Calculated properties

At the r2SCAN meta-GGA level, K2TiOS2 [C2/c] shows a density of states effective mass for electrons of 8.5 m₀, a Nc at 300 K of 6.2e+20 cm⁻³, a gap to the next-higher conduction band of 0.57 eV, a hole effective mass of 0.90 m₀, a DOS effective mass m*_DOS (holes) of 1.6 m₀ and an effective density of states for holes at T = 300 K of 5e+19 cm⁻³.

According to r²SCAN+rVV10, C14H11N3O2S [P-1, No. 2] has a density of states effective mass for electrons of 6.5 m₀, a Nc at 300 K of 4.2e+20 cm⁻³, a gap to the next-higher conduction band of 0.03 eV, a hole effective mass of 5.6 m₀, a DOS effective mass m*_DOS (holes) of 4.4 m₀ and an effective density of states for holes at T = 300 K of 2.3e+20 cm⁻³.

At the r²SCAN+U level, KNaVO3 [C2/c, No. 15] shows a density of states effective mass for electrons of 6.4 m₀, a Nc at 300 K of 4.1e+20 cm⁻³, an energy offset of the next same-spin conduction band of 0.15 eV, a separation between Ec↑ and Ec↓ of 0.67 eV, a hole effective mass of 6.6 m₀ and a DOS effective mass m*_DOS (holes) of 8.7 m₀.

According to r²SCAN+U, K2MnSnF6 [R-3, No. 148] has a density of states effective mass for electrons of 1.3 m₀, a Nc at 300 K of 3.9e+19 cm⁻³, an energy offset of the next same-spin conduction band of 0.44 eV, a hole effective mass of 2.5 m₀, a DOS effective mass m*_DOS (holes) of 4.8 m₀ and an effective density of states for holes at T = 300 K of 2.7e+20 cm⁻³.

At the r²SCAN+rVV10 level, CdGaAlTeS3 [P1, No. 1] shows a density of states effective mass for electrons of 0.26 m₀, a Nc at 300 K of 3.3e+18 cm⁻³, a gap to the next-higher conduction band of 0.60 eV, a hole effective mass of 1.2 m₀, a DOS effective mass m*_DOS (holes) of 3.2 m₀ and an effective density of states for holes at T = 300 K of 1.5e+20 cm⁻³.

According to r2SCAN meta-GGA, PbBiO2Br [Cmcm] has a density of states effective mass for electrons of 0.36 m₀, a Nc at 300 K of 5.4e+18 cm⁻³, a gap to the next-higher conduction band of 0.51 eV, a hole effective mass of 1.4 m₀, a DOS effective mass m*_DOS (holes) of 3.9 m₀ and an effective density of states for holes at T = 300 K of 1.9e+20 cm⁻³.

According to r2SCAN meta-GGA, GeO2 [I4/m] has a density of states effective mass for electrons of 0.35 m₀, a Nc at 300 K of 5.2e+18 cm⁻³, a gap to the next-higher conduction band of 2.47 eV, a hole effective mass of 15 m₀, a DOS effective mass m*_DOS (holes) of 17 m₀ and an effective density of states for holes at T = 300 K of 1.7e+21 cm⁻³.

At the r2SCAN meta-GGA level, Ca2BN2Cl [Pnma] shows a density of states effective mass for electrons of 0.46 m₀, a Nc at 300 K of 7.8e+18 cm⁻³, a gap to the next-higher conduction band of 0.33 eV, a hole effective mass of 3.1 m₀, a DOS effective mass m*_DOS (holes) of 5.9 m₀ and an effective density of states for holes at T = 300 K of 3.6e+20 cm⁻³.

At the r2SCAN meta-GGA level, Y3WO6(BO3) [P63, No. 173] shows a density of states effective mass for electrons of 3.0 m₀, a Nc at 300 K of 1.3e+20 cm⁻³, a gap to the next-higher conduction band of 0.18 eV, a hole effective mass of 3.4 m₀, a DOS effective mass m*_DOS (holes) of 6.3 m₀ and an effective density of states for holes at T = 300 K of 4e+20 cm⁻³.

At the r2SCAN meta-GGA level, LaBi7Ti6O24 [P1, No. 1] shows a density of states effective mass for electrons of 2.4 m₀, a Nc at 300 K of 9.3e+19 cm⁻³, a gap to the next-higher conduction band of 0.00 eV, a hole effective mass of 6.4 m₀, a DOS effective mass m*_DOS (holes) of 5.8 m₀ and an effective density of states for holes at T = 300 K of 3.5e+20 cm⁻³.

According to r2SCAN meta-GGA, SrRhPuO6 [P-31c, No. 163] has a density of states effective mass for electrons of 12 m₀, a Nc at 300 K of 1.1e+21 cm⁻³, an energy offset of the next same-spin conduction band of 0.04 eV, a hole effective mass of 3.9 m₀, a DOS effective mass m*_DOS (holes) of 6.6 m₀ and an effective density of states for holes at T = 300 K of 4.3e+20 cm⁻³.

At the r2SCAN meta-GGA level, ZnCm2(SO4)2(TeO3)2 [P-1, No. 2] shows a density of states effective mass for electrons of 9.2 m₀, a Nc at 300 K of 7.1e+20 cm⁻³, an energy offset of the next same-spin conduction band of 0.03 eV, a hole effective mass of 19 m₀, a DOS effective mass m*_DOS (holes) of 15 m₀ and an effective density of states for holes at T = 300 K of 1.5e+21 cm⁻³.

According to r2SCAN meta-GGA, AgSb3S5 [C2/m, No. 12] has a density of states effective mass for electrons of 0.43 m₀, a Nc at 300 K of 7.2e+18 cm⁻³, a gap to the next-higher conduction band of 0.15 eV, a hole effective mass of 0.45 m₀, a DOS effective mass m*_DOS (holes) of 0.61 m₀ and an effective density of states for holes at T = 300 K of 1.2e+19 cm⁻³.

According to r2SCAN meta-GGA, weberite-type Ho3TaO7 has a density of states effective mass for electrons of 1.7 m₀, a Nc at 300 K of 5.6e+19 cm⁻³, a gap to the next-higher conduction band of 0.10 eV, a hole effective mass of 2.0 m₀, a DOS effective mass m*_DOS (holes) of 2.1 m₀ and an effective density of states for holes at T = 300 K of 7.8e+19 cm⁻³.

According to r²SCAN+rVV10, C22H36MnN6O12 [P-1, No. 2] has a density of states effective mass for electrons of 4.4 m₀, a Nc at 300 K of 2.3e+20 cm⁻³, an energy offset of the next same-spin conduction band of 0.24 eV, a separation between Ec↑ and Ec↓ of 0.02 eV, a hole effective mass of 31 m₀ and a DOS effective mass m*_DOS (holes) of 8.7 m₀.

According to r2SCAN meta-GGA, Na2BeSiSe4 [I-4, No. 82] has a density of states effective mass for electrons of 0.49 m₀, a Nc at 300 K of 8.5e+18 cm⁻³, a gap to the next-higher conduction band of 0.28 eV, a hole effective mass of 0.68 m₀, a DOS effective mass m*_DOS (holes) of 0.69 m₀ and an effective density of states for holes at T = 300 K of 1.4e+19 cm⁻³.